{"formula": "InGaCdO4", "sg": "#160", "xc": "PET-MAD-S 1.6 (machine-learned potential)", "cell volume V (hexagonal axes, 21 atoms) [Å³]": 267.2}
{"formula": "2H-BaNiO3", "xc": "PBEsol+U", "unit cell volume (10 atoms) [Å³]": 129.2}
{"formula": "TaNb2Au6Ga3", "sg": "#65", "xc": "r²SCAN", "cell volume (24 atoms) [Å³]": 410.2}
{"formula": "Ti4PdAl5", "sg": "#123", "xc": "r²SCAN", "unit cell volume (Z = 1) [Å³]": 157.3}
{"formula": "TiMo2", "sg": "P-3m1", "xc": "MACE-MPA-0 (machine-learned potential)", "unit cell volume (Z = 1) [Å³]": 47.52, "volume per atom [Å³]": 15.84}
{"formula": "RbC8", "sg": "#191", "xc": "PET-OMat-S (machine-learned potential)", "volume of the conventional unit cell (9 atoms) [Å³]": 124.9, "volume per atom [Å³]": 13.87}
{"formula": "C12H9Cl4NO", "sg": "P-1", "xc": "r²SCAN+rVV10", "conventional cell volume (Z = 2) [Å³]": 635.0}
{"formula": "In2S3", "sg": "C2/m", "xc": "PBEsol", "cell volume (20 atoms) [Å³]": 455.6}
{"formula": "TiTaAl4", "sg": "#38", "xc": "MACE-MPA-0 (machine-learned potential)", "conventional cell volume [Å³]": 190.1, "number of atoms in the cell": 12, "volume per atom [Å³]": 15.84}
{"formula": "Cd3Zn2S5", "sg": "#44", "xc": "r²SCAN", "volume of the unit cell [Å³]": 457.6, "number of formula units Z": 2}
{"formula": "Na2Si2O5", "sg": "#60", "xc": "r²SCAN", "volume of the unit cell (36 atoms) [Å³]": 482.4, "volume per atom [Å³]": 13.40}
{"formula": "WMo2Si6", "sg": "#21", "xc": "PET-OMAD-S (machine-learned potential)", "volume of the unit cell [Å³]": 238.5, "number of formula units Z": 2}
{"formula": "Li2Mg2Ni2IrO8", "sg": "#35", "xc": "r²SCAN+U", "unit cell volume [Å³]": 289.8, "number of formula units Z": 2, "volume per atom [Å³]": 9.660}
{"formula": "Li2IBr", "sg": "#122", "xc": "r²SCAN+rVV10", "unit cell volume [Å³]": 452.0, "number of formula units Z": 4}
{"formula": "Eu3Sb4S9", "sg": "#62", "xc": "r²SCAN0", "unit cell volume [Å³]": 1589, "number of formula units Z": 4}
{"formula": "Ba2BiSbO6", "sg": "#12", "xc": "PBE", "unit cell volume [Å³]": 322.9, "number of formula units Z": 2}